First-principles data

HSE06 predicts that Ba$_{4}$SrCdN$_{2}$Bi$_{2}$ in Cmmm has a volume of the conventional unit cell of 615.1 Å³ and a number of formula units Z of 2.